| formula | theory | remark | result |
|---|---|---|---|
| NbGe2/SiGe(110) contact | r²SCAN with HSE06 band edges | - | n-SBH 0.657 eV; p-SBH 0.377 eV |
| Gd5Si3/α-Ga2O3(0001) contact | r²SCAN with HSE06 band edges | this method failed its lab check; 4f levels left out | n-SBH -0.35 eV; p-SBH 4.97 eV |
| orthorhombic Cu3Ge(001)/tetragonal TeO2(101) interface | r²SCAN+rVV10 with HSE06 band edges | this method failed a lab check: a barrier's change between two metals on one substrate | n-SBH 1.47 eV; p-SBH 2.65 eV |
| Ti3AlC2/AlGaAs2(001) contact | r²SCAN with HSE06 band edges | this method failed its lab check | n-SBH 0.72 eV; p-SBH 1.02 eV |
| amorphous Ti0.7B0.3O1.59N0.18 on GaN | r²SCAN with hybrid band edges | a learned potential made the glass; this method failed a lab check: barrier for electrons | electron barrier height 0.828 eV |
| tetragonal TaRu(101)/tetragonal ZnSb2O6(100) interface | r²SCAN+rVV10 with HSE06 band edges | this method failed a lab check: a barrier's change between two metals on one substrate | n-SBH -0.60 eV; p-SBH 3.41 eV |
| cubic YRh2(110)/cubic La2Hf2O7(110) interface | r²SCAN+rVV10 with HSE06 band edges | this method failed a lab check: a barrier's change between two metals on one substrate | n-SBH 2.05 eV; p-SBH 3.85 eV |
| Pnma HfSi(001) on Cmce BaB2Se6(001) | r²SCAN+rVV10 with HSE06 band edges | this method failed a lab check: a barrier's change between two metals on one substrate | n-SBH 1.12 eV; p-SBH 1.47 eV |
| orthorhombic Ni2Si(100)/cubic C(110) interface | r²SCAN+rVV10 with HSE06 band edges | this method failed a lab check: a barrier's change between two metals on one substrate | n-SBH 4.28 eV; p-SBH 1.02 eV |
| cubic ScPt(110)/cubic RbCaF3(100) interface | r²SCAN+rVV10 with HSE06 band edges | this method failed a lab check: a barrier's change between two metals on one substrate | n-SBH 1.53 eV; p-SBH 7.19 eV |
| monolayer WS2 on Au(100) | r²SCAN+rVV10 with HSE06 band edges | this method failed a lab check: a barrier's change between two contacts, against spectra | n-SBH 0.843 eV; p-SBH 1.223 eV |
| ZrZn/α-Ga2O3(0001) contact | r²SCAN with HSE06 band edges | this method failed its lab check | n-SBH 0.10 eV; p-SBH 4.52 eV |
| orthorhombic NiSb2(110)/rhombohedral SbI3(01-12) interface | r²SCAN+rVV10 with HSE06 band edges | this method failed a lab check: a barrier's change between two metals on one substrate | n-SBH 0.939 eV; p-SBH 1.25 eV |
| orthorhombic NiSi(001)/cubic CaSe(100) interface | r²SCAN+rVV10 with HSE06 band edges | this method failed a lab check: a barrier's change between two metals on one substrate | n-SBH 0.966 eV; p-SBH 1.88 eV |
| ScGa on InP(110) | r²SCAN with HSE06 band edges | this method failed its lab check | n-SBH 0.06 eV; p-SBH 1.28 eV |
| P-6m2 WC(10-10) on P-4m2 AlInAs2(001) [zincblende (100)], fit 3 | r²SCAN+rVV10 with HSE06 band edges | this method failed a lab check: a barrier's change between two metals on one substrate | n-SBH 1.31 eV; p-SBH 0.0888 eV |
| V2AlC on Si(001) | r²SCAN with HSE06 band edges | this method failed its lab check | n-SBH 0.50 eV; p-SBH 0.62 eV |
| GaN/a-In0.6Sc0.4O1.5 interface | r²SCAN with hybrid band edges | a learned potential made the glass; this method failed a lab check: barrier for electrons | electron barrier height -0.613 eV |
| Mg3La/AlN(10-10) contact | r²SCAN with HSE06 band edges | this method failed its lab check | n-SBH 2.47 eV; p-SBH 3.14 eV |
| TiSe/Si(110) contact | r²SCAN with HSE06 band edges | this method failed its lab check | n-SBH 0.63 eV; p-SBH 0.49 eV |
| CoGa3/Si(111) contact | r²SCAN with HSE06 band edges | this method failed its lab check | n-SBH 0.63 eV; p-SBH 0.49 eV |
| MgIr2/GaN(10-10) contact | r²SCAN with HSE06 band edges | this method failed its lab check | n-SBH 1.50 eV; p-SBH 1.65 eV |
| cubic TbAs(100)/tetragonal HgCdTe2(001) [zincblende (100)] interface | r²SCAN+rVV10 with HSE06 band edges | this method failed a lab check: a barrier's change between two metals on one substrate; 4f levels left out | n-SBH -0.11 eV; p-SBH 0.55 eV |